Computed values

chromium tetraboride (CrB$_{4}$) (#71) by r2SCAN+rVV10 => unit-cell volume 73.38 Å³, number of formula units Z 2
titanium monosilicide (TiSi) (#123) by OFR2 => cell volume V (6 atoms) 90.92 Å³
Ni$_{3}$Nb (#69) by r2SCAN+rVV10 => volume of the unit cell (16 atoms) 191.1 Å³
Co$_{4}$Zr$_{5}$ (#217) by DFT (r2SCAN) => volume of the conventional unit cell 2172 Å³, number of formula units Z 14